We ran r2SCAN+U on CuNiGaF6 (P-31c) and found that its electron density of states mass is 0.50 m_e, its effective density of conduction states at 300 K is 8.8e+18 per cm³, its distance to the next conduction band of its spin is 0.75 eV, its hole mass is 20 m_e, its hole density of states mass is 34 m_e and its effective density of valence states at 300 K is 4.9e+21 per cm³. When Cu2Si (Immm) is calculated with PET-OMAD-S (machine-learned potential) (remark: without LO-TO splitting), the highest zone-center phonon is 293 cm-1. When Li3AgPu2S6 (C2/m) is calculated with r²SCAN, the magnetic moment is 0.67 μB/atom. We ran r2SCAN+rVV10 on PbGe2Cl6 (C2/c) and found that its nearest neighbours (Ge–Cl) is 2.31 Å and its nearest neighbours (Pb–Cl) is 2.73 Å. When NbFe6Al5 (Immm) is calculated with r²SCAN, the largest spin moment within a sphere is 2.10 μB and the best other order less best altermagnet is -117 meV per magnetic atom. We ran r2SCAN shifted to the HSE06 gap on Na2MgAlF7 weberite and found that its onset of direct absorption at 1 per μm is 9.43 eV, its calculated onset above band gap is 0.25 eV, its onset of direct absorption at 10 per μm is 9.94 eV, its direct absorption at 589 nm is 0.00 per μm and its efficiency of an ideal solar cell 0.5 μm thick by direct absorption is 0.0 %. We ran r²SCAN on CaNi (P6_3/mmc) (remark: doubtful) and found that its lowest optical phonon at the zone centre (negative if imaginary) is 30.55 cm⁻¹. When amorphous Ge28La26Nb26Pb20 oxide is calculated with r²SCAN (remark: a learned potential made the glass), the static dielectric constant is 19.240. When GeSi5 (I-4m2) (-3% [110] uniaxial strain, lateral dimensions fixed) is calculated with HSE06, the calculated band gap is 0.75 eV. We ran HSE06 on Ag2AlBTeSe3 (P1) and found that its calculated band gap is 2.10 eV. We ran r²SCAN on CsNb5W4Si18N36 (Cm) and found that its formation energy is -1.15 eV/atom. We ran PET-OMat-S (machine-learned potential) on Mo3Cu2Al (P4/mmm) (remark: without LO-TO splitting) and found that its highest zone-center phonon is 346 cm-1.